| Crystal | Space group | Functional | Result |
|---|---|---|---|
| Y-Mn-Zn-Ga compound Y3Mn4ZnGa | C2/m | r2SCAN+rVV10 | density 5.89 g/cm³; cohesive energy 3.76 eV/atom; states at Fermi level 0.733 per eV per atom |
| Sr-Ac-Tl compound SrAcTl2 | Fm-3m | PBE | density 8.53 g/cm³; energy above competing phases -1 meV/atom; cohesive energy 2.72 eV/atom; states at Fermi level 0.94 per eV per atom |